Calculated properties

Calculations on Hf2CaBaO6 [No. 225] with LDA yield a unit-cell volume of 541.4 Å³ and a number of formula units Z of 4.
Calculations on NaH2P3O9 [No. 2] with SevenNet-l3i5 (machine-learned potential) yield a unit-cell volume (30 atoms) of 337.5 Å³.
Calculations on GaInAs2O8 [No. 2] with HSE06 yield a unit-cell volume of 120.8 Å³ and a number of formula units Z of 1.
Calculations on HgCuLuAs2 [No. 156] with r2SCAN yield a unit-cell volume (Z = 1) of 109.2 Å³ and a volume per atom of 21.84 Å³.
With r2SCAN, we obtain for W7Ge [No. 200] a unit-cell volume (8 atoms) of 126.5 Å³ and a volume per atom of 15.81 Å³.
Calculations on GeSi2N4 [No. 122] with SevenNet-0 (machine-learned potential) yield a unit-cell volume (Z = 4) of 289.2 Å³.
Calculations on TaN [No. 194] with PBEsol yield a unit-cell volume (4 atoms) of 42.49 Å³.
Calculations on CsBr [No. 194] with r²SCAN+D3(BJ) yield a unit-cell volume (Z = 2) of 238.0 Å³ and a volume per atom of 59.51 Å³.
Calculations on SnMg [No. 123] with r2SCAN yield a unit-cell volume of 46.92 Å³ and a number of formula units Z of 1.
With SevenNet-l3i5 (machine-learned potential), we obtain for Zn2SSe [No. 156] a unit-cell volume of 87.92 Å³ and a number of formula units Z of 1.
With r²SCAN+U+rVV10, we obtain for NpCuTlBr6 [No. 163] a unit-cell volume (18 atoms) of 599.0 Å³.
Calculations on Ti3AlNaO8 [No. 8] with r2SCAN yield a unit-cell volume (26 atoms) of 279.2 Å³.